Gd2CoAl4Pb2 (space group I4/mmm) was studied in DFT-PBEsol, where its volume equals 20.8 Å³/atom.

Within DFT-r2SCAN, tetragonal NbWCo8 (space group P4/m) is found to have a volume of 11.9 Å³/atom.